Simulation summary

body-centered cubic Nb | SevenNet-l3i5 (machine-learned potential) | unit cell volume: 36.62 Å³ | number of atoms in the cell: 2 | volume per atom: 18.31 Å³
CoRh4ZnGa2 (P4/mmm, #123) | DFT (r2SCAN) | unit cell volume (Z = 1): 106.1 Å³
CaThI4 (P3m1, #156) | r²SCAN+rVV10 | unit cell volume: 228.0 Å³ | number of atoms in the cell: 6
beta-LiGaO2 | SCAN | unit cell volume (16 atoms): 171.0 Å³
ScNiSi (F-43m) | DFT-PBE | unit cell volume: 196.9 Å³ | number of formula units Z: 4
Ti2CrZn (P4/mmm) | PET-OMat-S (machine-learned potential) | unit cell volume: 59.60 Å³ | number of formula units Z: 1
MgCd3O4 (Pm-3m, #221) | SevenNet-l3i5 (machine-learned potential) | unit cell volume: 103.3 Å³ | number of atoms in the cell: 8 | volume per atom: 12.91 Å³
Li3Mo2N4 (P3m1, #156) | DFT (r2SCAN) | unit cell volume: 84.60 Å³ | number of atoms in the cell: 9 | volume per atom: 9.400 Å³
WHf2MoSe8 (Pmm2, #25) | PBE+D3(BJ) | unit cell volume: 259.8 Å³ | number of atoms in the cell: 12
Ba6Ho3AlO12 (P2/c, #13) | hybrid DFT (HSE06) | unit cell volume (Z = 2): 731.7 Å³
Mn2Fe2Co (Cm, #8) | MACE-MPA-0 (machine-learned potential) | unit cell volume: 107.4 Å³ | number of atoms in the cell: 10
MgGe2O5 (Cmcm) | DFT-PBE | unit cell volume (32 atoms): 353.4 Å³ | volume per atom: 11.04 Å³